formula & space group & case & theory & result \\
\hline
cubic Cs$_{2}$SbBr$_{6}$ & Fm$\bar{3}$m & - & r2SCAN+rVV10 & volume 34.8 Å³/atom \\
orthorhombic BCN & Amm2 & - & r²SCAN & net magnetic moment 0.00 μB/atom \\
triclinic Cr$_{5}$F$_{13}$ & P$\bar{1}$ & - & r2SCAN+U & net magnetic moment 0.00 μB/atom \\
orthorhombic AlIrLu & Pnma & - & r²SCAN & volume 18.2 Å³/atom \\
cubic Sm$_{3}$CBi & Pm$\bar{3}$m & U: 5, valence: 3 & r2SCAN+U, with Sm³⁺ and U = 5 eV & position of the highest filled 4f level by r2SCAN+U -5.3 eV; position of the lowest empty 4f level by r2SCAN+U 0.3 eV \\
tetragonal AlGaAg$_{2}$Te$_{4}$ & I$\bar{4}$ & - & r²SCAN & density 5.56 g/cm³; energy above competing phases 1 meV/atom; cohesive energy 3.04 eV/atom \\
tetragonal CsScI₄ & I4̄ & - & r2SCAN+rVV10 & highest vibration at Γ, without the longitudinal shift 270 cm⁻¹; strongest Raman line between 120 and 400 cm⁻¹ 139 cm⁻¹; scattering efficiency of the strongest Raman line between 120 and 400 cm⁻¹ 432.4 10⁻⁹ per cm and steradian; scattering efficiency of all the Raman lines between 120 and 400 cm⁻¹, longitudinal ones aside 449.9 10⁻⁹ per cm and steradian; share of the strongest Raman line between 120 and 400 cm⁻¹ in the spectrum's area 32 % \\
monoclinic NiMnO$_{5}$S & C2/c & - & r2SCAN+U & density 4.04 g/cm³ \\
tetragonal Bi$_{5}$Ba$_{4}$Te$_{3}$ & P4/mmm & - & r²SCAN & spin polarisation of the current, negative for the minority spin 0.0 %; lowest plasma frequency of any direction 0.86 eV; highest plasma frequency of any direction 3.72 eV; resistivity times mean free path 36.6 10⁻¹⁶ Ω m²; resistivity times mean free path, along the best axis 25.8 10⁻¹⁶ Ω m²; resistivity times mean free path, along the worst axis 234.8 10⁻¹⁶ Ω m² \\
tetragonal Ni$_{3}$ZnO$_{4}$ & I4/mmm & - & r²SCAN & density 6.81 g/cm³; cohesive energy 4.56 eV/atom \\
orthorhombic ULuO$_{4}$ & Fddd & - & r²SCAN & volume 12.5 Å³/atom \\
monoclinic Mo$_{2}$NbW & P2/m & - & r²SCAN & volume 16.2 Å³/atom \\